Calculated properties

crystal & space group & method & result \\
\hline
K4Ta3NbO12 & #229 & DFT-PBEsol & cell volume V 503.6 Å³; number of formula units Z 2; volume per atom 12.59 Å³ \\
In4Al2N5As & #156 & DFT-PBEsol & cell volume (12 atoms) 186.9 Å³ \\
GaNbO4 & #30 & DFT-r2SCAN & volume of the unit cell 128.1 Å³; number of formula units Z 2 \\
Sn4As3 & #166 & r2SCAN+D3 & volume of the unit cell (hexagonal axes, 21 atoms) 521.2 Å³; volume per atom 24.82 Å³ \\
FePt3Ni2 & #47 & EAM (force field) & unit cell volume (12 atoms) 152.2 Å³; volume per atom 12.68 Å³ \\
C14 LuMg2 & - & DFT-r2SCAN & volume of the conventional unit cell (12 atoms) 296.6 Å³ \\
AlSbO4 & P63mc & DFT-PBE & conventional cell volume (Z = 2) 289.4 Å³ \\
Zr5Pb3O & #193 & DFT-PBEsol & cell volume V (Z = 2) 359.5 Å³ \\